Task: estimate the PBEsol, with the gap widened to HSE06's result for AlMg2AgTe4 in I-42m (carriers: electrons).
Answer: high-frequency dielectric constant with the band gap corrected to the HSE06 value 6.0 and static dielectric constant ε_0 with a scissor correction to the HSE06 gap 8.2

Task: estimate the PBEsol, with the gap widened to HSE06's result for CuPt-ordered GaAs0.5P0.5.
Answer: high-frequency dielectric constant with the band gap corrected to the HSE06 value 10.0 and static dielectric constant ε_0 with a scissor correction to the HSE06 gap 12.0

Q: What does PBEsol, with the gap widened to HSE06's give for Cd2MgS3 in Cmc21?
A: The high-frequency dielectric constant with the band gap corrected to the HSE06 value is 4.6 and the static dielectric constant ε_0 with a scissor correction to the HSE06 gap is 7.8.